Simulation summary

According to r2SCAN with HSE06's shift, amorphous Ge37Sb5Se58 (remark: a learned potential made the glass; this method failed a lab check: Tauc gap, between like materials) has a computed Tauc-plot optical bandgap of 1.288 eV.
According to r2SCAN with HSE06's shift, amorphous La–Zr–O–N (20.8 at.% La, 18.5 at.% Zr, 45.5 at.% O and 15.2 at.% N) (remark: a learned potential made the glass) has a computed Tauc-plot optical bandgap of 3.431 eV and an index of refraction at 633 nm of 2.304.
According to r2SCAN with HSE06's shift, amorphous Si–Al–B–O–N (29.9 at.% Si, 5.1 at.% Al, 4.3 at.% B, 34 at.% O and 26.7 at.% N) (remark: a learned potential made the glass) has a computed Tauc-plot optical bandgap of 5.288 eV and an index of refraction at 633 nm of 1.727.
According to r2SCAN with HSE06's shift, amorphous Ta–Al–Bi–Ti–O (18.6 at.% Ta, 9 at.% Al, 2.6 at.% Bi, 1.9 at.% Ti and 67.8 at.% O) (remark: a learned potential made the glass) has a computed Tauc-plot optical bandgap of 4.49 eV and an index of refraction at 633 nm of 2.050.
According to r2SCAN with HSE06's shift, amorphous B–Al–Si–O (12.8 at.% B, 12.4 at.% Al, 12.4 at.% Si and 62.5 at.% O) (remark: a learned potential made the glass) has a computed Tauc-plot optical bandgap of 6.878 eV and an index of refraction at 633 nm of 1.519.
At the r2SCAN with HSE06's shift level, amorphous Zr–Al–Ge–O (21.4 at.% Zr, 6.9 at.% Al, 6.2 at.% Ge and 65.5 at.% O) (remark: a learned potential made the glass) shows a computed Tauc-plot optical bandgap of 5.31 eV and an index of refraction at 633 nm of 2.045.
According to r2SCAN with HSE06's shift, amorphous GeSbTeSe (atomic ratio Ge:Sb:Te:Se = 13:17:59:11) (remark: a learned potential made the glass; this method failed a lab check: Tauc gap, between like materials) has a computed Tauc-plot optical bandgap of 0.701 eV.
According to r2SCAN with HSE06's shift, amorphous Si–P–O (22.9 at.% Si, 8.9 at.% P and 68.2 at.% O) (remark: a learned potential made the glass) has a computed Tauc-plot optical bandgap of 7.748 eV and an index of refraction at 633 nm of 1.490.
At the r2SCAN with HSE06's shift level, amorphous Ta–Pb–O (20.2 at.% Ta, 14.6 at.% Pb and 65.2 at.% O) (remark: a learned potential made the glass) shows a computed Tauc-plot optical bandgap of 4.096 eV and an index of refraction at 633 nm of 2.224.
At the r2SCAN with HSE06's shift level, amorphous Ti56Al44 oxide (remark: a learned potential made the glass) shows a computed Tauc-plot optical bandgap of 4.18 eV and an index of refraction at 633 nm of 2.128.
At the r2SCAN with HSE06's shift level, amorphous Al–Si–Zr–O (29 at.% Al, 4.6 at.% Si, 4.6 at.% Zr and 61.8 at.% O) (remark: a learned potential made the glass) shows a computed Tauc-plot optical bandgap of 5.634 eV and an index of refraction at 633 nm of 1.730.
According to r2SCAN with HSE06's shift, amorphous GeAsSbTe (atomic ratio Ge:As:Sb:Te = 20:22:21:37) (remark: a learned potential made the glass; this method failed a lab check: Tauc gap, between like materials) has a computed Tauc-plot optical bandgap of 0.544 eV.